Calculations on orthorhombic YMnO3 [Pnma] (temp. 600 K) with r²SCAN+U yield a cubic forces at classical thermal displacements percent of harmonic of 21, a four phonon percent of heat carrying phonons scattering of 10 and a tunnelling percent of conductivity of 23.

Calculations on F as an interstitial at the interface of NiGe(212) on Ge(001) (1.55×10¹⁴ per cm²) with r2SCAN (remark: another sort of site lies lower; the Fermi level reaches a band edge; an idealized interface; this method failed its lab check) yield a shift of the electron barrier (doped less clean) of 0.03 eV.

Calculations on La2RhPd3P4 [P-4m2] with r2SCAN yield an electrons per atom (filled shells, La 5d) of 2.2, a band centre from the Fermi level (filled shells, La 5d) of -3.08 eV, an electrons per atom (filled shells, La 4f) of 0.2, a band centre from the Fermi level (filled shells, La 4f) of -2.21 eV, an electrons per atom (filled shells, Rh 4d) of 8.4 and a band centre from the Fermi level (filled shells, Rh 4d) of -2.63 eV.

With r²SCAN+rVV10, we obtain for C2/m Ni3Sn4(20-1) on Pnma SnS(100) a shortest distance across of 2.59 Å and an interface dipole of 0.141 eV.